Computed values

V₂HfS₄ (space group P2/m, No. 10)
functional: r2SCAN meta-GGA
unit cell volume (7 atoms): 128.3 Å³